{"compound": "AlGaZnHf", "space_group": "#47", "method": "PBEsol with spin–orbit coupling", "Drude plasma energy [eV]": 5.9, "Fermi-surface rms of the electron group velocity [×10⁶ m/s]": 0.93, "Fermi-level density of states g(EF) summed over spin [per eV per atom]": 0.24, "electron–phonon coupling constant λ": 0.21, "λtr": 0.23, "phonon energy at which the cumulative transport electron-phonon coupling reaches half its total [meV]": 16}
{"compound": "BiCa", "space_group": "#194", "method": "PBEsol with spin–orbit coupling", "Drude plasma energy [eV]": 4.3, "Fermi-surface rms of the electron group velocity [×10⁶ m/s]": 0.96, "Fermi-level density of states g(EF) summed over spin [per eV per atom]": 0.25, "electron–phonon coupling constant λ": 0.24, "λtr": 0.30, "phonon energy at which the cumulative transport electron-phonon coupling reaches half its total [meV]": 9.7}
{"compound": "CaLa4Te5", "space_group": "I4/mmm", "method": "r2SCAN", "Drude plasma frequency in the a direction [eV]": 4.3, "c-axis plasma frequency [eV]": 2.7}
{"compound": "MnP-type platinum monogermanide", "space_group": "#62", "method": "PBEsol with spin–orbit coupling", "Drude plasma energy [eV]": 4.1, "Fermi-surface rms of the electron group velocity [×10⁶ m/s]": 0.63, "Fermi-level density of states g(EF) summed over spin [per eV per atom]": 0.26, "electron–phonon coupling constant λ": 0.35, "λtr": 0.38, "phonon energy at which the cumulative transport electron-phonon coupling reaches half its total [meV]": 10}
{"compound": "Sn2Y", "space_group": "#63", "method": "r2SCAN", "Drude plasma energy [eV]": 5.0, "Fermi-surface rms of the electron group velocity [×10⁶ m/s]": 0.81, "Fermi-level density of states g(EF) summed over spin [per eV per atom]": 0.39, "electron–phonon coupling constant λ": 0.43, "λtr": 0.45, "phonon energy at which the cumulative transport electron-phonon coupling reaches half its total [meV]": 12}
{"compound": "PdHf2", "space_group": "#139", "method": "r2SCAN", "Drude plasma energy [eV]": 4.8, "Fermi-surface rms of the electron group velocity [×10⁶ m/s]": 0.55, "Fermi-level density of states g(EF) summed over spin [per eV per atom]": 0.56, "electron–phonon coupling constant λ": 0.36, "λtr": 0.35, "phonon energy at which the cumulative transport electron-phonon coupling reaches half its total [meV]": 11}
{"compound": "GaAuBa", "space_group": "#198", "method": "r2SCAN", "Drude plasma energy [eV]": 1.9, "Fermi-surface rms of the electron group velocity [×10⁶ m/s]": 0.42, "Fermi-level density of states g(EF) summed over spin [per eV per atom]": 0.22, "electron–phonon coupling constant λ": 0.19, "λtr": 0.19, "phonon energy at which the cumulative transport electron-phonon coupling reaches half its total [meV]": 9.0}
{"compound": "Sn2Pd6As", "space_group": "#189", "method": "PBEsol with spin–orbit coupling", "Drude plasma energy [eV]": 3.9, "Fermi-surface rms of the electron group velocity [×10⁶ m/s]": 0.71, "Fermi-level density of states g(EF) summed over spin [per eV per atom]": 0.19, "electron–phonon coupling constant λ": 0.24, "λtr": 0.24, "phonon energy at which the cumulative transport electron-phonon coupling reaches half its total [meV]": 8.0}
{"compound": "Ni3SrGe2", "space_group": "#194", "method": "r2SCAN", "Drude plasma energy [eV]": 4.9, "Fermi-surface rms of the electron group velocity [×10⁶ m/s]": 0.59, "Fermi-level density of states g(EF) summed over spin [per eV per atom]": 0.43, "electron–phonon coupling constant λ": 0.25, "λtr": 0.27, "phonon energy at which the cumulative transport electron-phonon coupling reaches half its total [meV]": 12}
{"compound": "HoB2C2", "space_group": "#127", "method": "r2SCAN", "Drude plasma energy [eV]": 5.3, "Fermi-surface rms of the electron group velocity [×10⁶ m/s]": 0.80, "Fermi-level density of states g(EF) summed over spin [per eV per atom]": 0.17, "electron–phonon coupling constant λ": 0.51, "λtr": 0.54, "phonon energy at which the cumulative transport electron-phonon coupling reaches half its total [meV]": 36}
{"compound": "Al2Ru3La5", "space_group": "#199", "method": "r2SCAN", "Drude plasma energy [eV]": 2.1, "Fermi-surface rms of the electron group velocity [×10⁶ m/s]": 0.26, "ω_log [meV]": 9.2, "Allen–Dynes root-mean-square phonon frequency ω2 [meV]": 12, "λ⟨ω²⟩ [meV²]": 96, "median phonon energy weighted by α²F(ω)/ω [meV]": 8.8}
{"compound": "Nd2Li2Si3", "space_group": "#63", "method": "r2SCAN", "Drude plasma energy [eV]": 1.8, "Fermi-surface rms of the electron group velocity [×10⁶ m/s]": 0.44, "ω_log [meV]": 19, "Allen–Dynes root-mean-square phonon frequency ω2 [meV]": 26, "λ⟨ω²⟩ [meV²]": 110, "median phonon energy weighted by α²F(ω)/ω [meV]": 23}
{"compound": "Rh2YGe2", "space_group": "#139", "method": "r2SCAN", "Drude plasma frequency in the a direction [eV]": 3.4, "c-axis plasma frequency [eV]": 5.2}
{"compound": "niobium tin carbide MAX phase", "method": "r2SCAN", "Drude plasma frequency in the a direction [eV]": 6.0, "c-axis plasma frequency [eV]": 4.2}
{"compound": "Ir2CaGe2", "space_group": "#139", "method": "PBEsol with spin–orbit coupling", "Drude plasma energy [eV]": 4.1, "Fermi-surface rms of the electron group velocity [×10⁶ m/s]": 0.64, "Fermi-level density of states g(EF) summed over spin [per eV per atom]": 0.28, "electron–phonon coupling constant λ": 0.24, "λtr": 0.25, "phonon energy at which the cumulative transport electron-phonon coupling reaches half its total [meV]": 14}
{"compound": "Sn3Ge", "space_group": "#115", "method": "PBEsol with spin–orbit coupling", "Drude plasma frequency in the a direction [eV]": 1.5, "c-axis plasma frequency [eV]": 1.4}